Calculated properties

zirconium copper antimonide Zr4CuSb7 (space group P4bm, tetragonal); r2SCAN; electric field gradient Vzz at Cu: 1.18 ×10²¹ V/m²; asymmetry parameter of the electric field gradient at Cu: 0.29; Cu NQCC (absolute value): 6.25 MHz; highest NQR transition frequency for Cu: 3.17 MHz
potassium indium uranium chloride KIn2UCl8 (space group P2/m, monoclinic); r2SCAN+rVV10 shifted to the HSE06 gap; calculated E_onset − Eg: 0.01 eV; photon energy at which the direct absorption coefficient reaches 10 μm⁻¹: 1.31 eV; direct contribution to the absorption coefficient at 589 nm: 7.9 per μm; ideal solar cell efficiency for a 0.5 μm thick absorber with direct absorption only: 31.7 %
Pt-In compound Pt5In (space group P-62m, hexagonal); optB86b-vdW; DOS within ~0.2 eV of EF: 1.112 states/eV per atom
HgCd4Se5 (space group R3m); r2SCAN+rVV10 shifted to the HSE06 gap; calculated E_onset − Eg: 0.04 eV; photon energy at which the direct absorption coefficient reaches 10 μm⁻¹: 2.50 eV; direct contribution to the absorption coefficient at 589 nm: 6.8 per μm; ideal solar cell efficiency for a 0.5 μm thick absorber with direct absorption only: 29.7 %